Computed values

According to r2SCAN, ScPd4Ag3 (I4/mmm, no. 139) has an energy above hull of 62 meV/atom, a cohesive energy of 4.04 eV/atom, a states at Fermi level of 0.36 per eV per atom, an unenhanced Sommerfeld coefficient of 6.80 mJ/(mol K²) and a density of 10.17 g/cm³. According to r2SCAN, Ba3Sr4Ag (P4/mmm, no. 123) has an energy above hull of 25 meV/atom, a cohesive energy of 2.08 eV/atom, a states at Fermi level of 0.53 per eV per atom, an unenhanced Sommerfeld coefficient of 9.92 mJ/(mol K²) and a density of 3.45 g/cm³. At the r2SCAN level, Ag6AlSb (P4/mmm, no. 123) shows an energy above hull of 84 meV/atom, a cohesive energy of 2.90 eV/atom, a states at Fermi level of 0.26 per eV per atom, an unenhanced Sommerfeld coefficient of 4.96 mJ/(mol K²), a density of 9.17 g/cm³ and a formation energy with spin-orbit coupling of 0.017 eV/atom. According to r2SCAN+rVV10, La6Ga2ON (Fm-3m) has an energy above hull of 0.0 meV/atom, a cohesive energy of 5.19 eV/atom, a states at Fermi level of 0.41 per eV per atom, an unenhanced Sommerfeld coefficient of 9.8 mJ/(mol K²) and a density of 6.60 g/cm³. According to r2SCAN, Ce5Al (P6/mmm, no. 191) has an energy above hull of 19 meV/atom, a cohesive energy of 4.04 eV/atom, a states at Fermi level of 1.82 per eV per atom, an unenhanced Sommerfeld coefficient of 25.74 mJ/(mol K²) and a density of 7.72 g/cm³. At the r2SCAN level, Ti8Sn (I4/mmm) shows an energy above hull of 42 meV/atom, a cohesive energy of 4.64 eV/atom, a states at Fermi level of 1.09 per eV per atom, an unenhanced Sommerfeld coefficient of 23.04 mJ/(mol K²), a density of 5.24 g/cm³ and a formation energy with spin-orbit coupling of -0.111 eV/atom. At the r2SCAN level, TiGe (Pnma, no. 62) shows an energy above hull of 35 meV/atom, a cohesive energy of 4.91 eV/atom, a states at Fermi level of 0.22 per eV per atom, an unenhanced Sommerfeld coefficient of 1.02 mJ/(mol K²) and a density of 6.28 g/cm³. In experiments on TiGe (orthorhombic, Pmm2), the density is 5.86 g/cm³. According to r2SCAN, Cu3Ag (C2/m, no. 12) has an energy above hull of 92 meV/atom, a cohesive energy of 3.55 eV/atom, a states at Fermi level of 0.28 per eV per atom, an unenhanced Sommerfeld coefficient of 2.60 mJ/(mol K²) and a density of 9.57 g/cm³. According to r2SCAN+U, NiMn4O8 (C2/m) has an energy above hull of 118 meV/atom, a states at Fermi level of 0.31 per eV per atom, an unenhanced Sommerfeld coefficient of 9.6 mJ/(mol K²) and a density of 4.76 g/cm³. According to r2SCAN, Ni2GaO4 (Fd-3m, no. 227) has an energy above hull of 15 meV/atom, a cohesive energy of 4.84 eV/atom, a states at Fermi level of 0.45 per eV per atom, an unenhanced Sommerfeld coefficient of 7.49 mJ/(mol K²) and a density of 6.07 g/cm³. At the r2SCAN level, V4FeNi5 (P4/mmm, no. 123) shows an energy above hull of 41 meV/atom, a cohesive energy of 4.82 eV/atom, a states at Fermi level of 0.74 per eV per atom, an unenhanced Sommerfeld coefficient of 17.4 mJ/(mol K²) and a density of 7.99 g/cm³. At the r2SCAN+rVV10 level, La5RhSe4 (I4/mmm, no. 139) shows an energy above hull of 31 meV/atom, a cohesive energy of 5.72 eV/atom, a states at Fermi level of 0.61 per eV per atom, an unenhanced Sommerfeld coefficient of 14.3 mJ/(mol K²) and a density of 6.64 g/cm³. According to r2SCAN, Ag2HgRhF8 (P2/m, no. 10) has an energy above hull of 13 meV/atom, a cohesive energy of 3.10 eV/atom, a states at Fermi level of 0.38 per eV per atom, an unenhanced Sommerfeld coefficient of 10.7 mJ/(mol K²), a density of 6.26 g/cm³ and a formation energy with spin-orbit coupling of -1.545 eV/atom. At the r2SCAN level, VAlGe (P4/nmm, no. 129) shows an energy above hull of 22 meV/atom, a cohesive energy of 4.32 eV/atom, a states at Fermi level of 0.52 per eV per atom, an unenhanced Sommerfeld coefficient of 3.69 mJ/(mol K²) and a density of 5.43 g/cm³. At the r2SCAN+rVV10 level, AgMnTe3 (R-3, no. 148) shows an energy above hull of 91 meV/atom, a cohesive energy of 3.01 eV/atom, a states at Fermi level of 0.52 per eV per atom, an unenhanced Sommerfeld coefficient of 6.15 mJ/(mol K²), a density of 6.90 g/cm³ and a formation energy with spin-orbit coupling of -0.182 eV/atom. At the r2SCAN level, CaAg2In (Fm-3m) shows an energy above hull of 31 meV/atom, a cohesive energy of 2.87 eV/atom, a states at Fermi level of 0.41 per eV per atom, an unenhanced Sommerfeld coefficient of 3.84 mJ/(mol K²) and a density of 7.17 g/cm³.